Compound	Space group	Case	Theory	Remark	Result
InGaZnO4	P2/m	interstitial H next to interstitial H, an ordered alloy	DFT-HSE06	-	net magnetic moment of the defect with charge +2 0 μB
diamond cubic Si	-	N_Si-Sb_Si complex	DFT-HSE06	-	net magnetic moment of the defect with charge 0 0 μB
wurtzite GaN	P63mc	Be on Ga's site next to Si on Ga's site	DFT-HSE06	-	net magnetic moment of the defect with charge 0 0 μB
α-quartz SiO2	P3_221	Ga_Si-Sn_Si complex	DFT-HSE06	the host may rearrange around Ga_Si–Sn_Si(+1)	net magnetic moment of the defect with charge +1 2 μB
zinc-blende BN	-	C_B-S_N complex	DFT-HSE06	C_B–S_N(-2) can rearrange into a lower defect; C_B–S_N(-2) has rearranged away from the named sites; C_B–S_N can rearrange into a lower defect	net magnetic moment of the defect with charge -2 0 μB
HfZrO4	Pc	Al_Hf-Ta_Hf complex, modeled as an ordered alloy	DFT-HSE06	the host may rearrange around Al_Hf–Ta_Hf(+2)	net magnetic moment of the defect with charge +2 2 μB
hexagonal La2O3	P-3m1	H_i-O_i complex	DFT-HSE06	-	net magnetic moment of the defect with charge +1 0 μB; net magnetic moment of the defect with charge -1 0 μB
α-Al2O3	-	Si_Al-Y_Al complex	DFT-HSE06	-	net magnetic moment of the defect with charge +1 0 μB; net magnetic moment of the defect with charge -1 0 μB
monoclinic ZrO2	P21/c	Ge on Zr's site next to N on O's site	DFT-HSE06	Ge_Zr–N_O(+5) has rearranged away from the named sites	net magnetic moment of the defect with charge +5 0 μB
4H-SiC	P6_3mc	defect pair of a vanadium substitutional on Si and a C vacancy defect	DFT-HSE06	-	net magnetic moment of the defect with charge +2 1 μB; net magnetic moment of the defect with charge +1 2 μB; net magnetic moment of the defect with charge -1 0 μB; net magnetic moment of the defect with charge -2 1 μB
beta-Ga2O3	C2/m	N_O-Zn_Ga complex	DFT-HSE06	-	net magnetic moment of the defect with charge +3 1 μB; net magnetic moment of the defect with charge +2 2 μB; net magnetic moment of the defect with charge 0 0 μB; net magnetic moment of the defect with charge -1 1 μB; net magnetic moment of the defect with charge -2 0 μB
zinc-blende GaAs	-	Cu_Ga-N_As complex	DFT-HSE06	-	net magnetic moment of the defect with charge -1 1 μB; net magnetic moment of the defect with charge -2 0 μB